Computed values

orthorhombic Ba₂NiUS₅ (space group Cmc2₁) by r2SCAN+rVV10 => nearest neighbours (Ni–S) 2.25 Å, nearest neighbours (U–S) 2.60 Å, nearest neighbours (Ba–S) 3.05 Å